Simulation summary

Compound  Symmetry  Method  Result
BaCe2Se3 (barium cerium selenide)  P-3m1  r2SCAN+rVV10  distance between the nearest cerium and selenium atoms 3.02 Å; distance between the nearest barium and selenium atoms 3.24 Å
Mg4Ag4Zn3 intermetallic  I4/mmm  r²SCAN  distance between the nearest silver and zinc atoms 2.74 Å; distance between the nearest magnesium and silver atoms 2.79 Å; distance between the nearest magnesium and zinc atoms 2.84 Å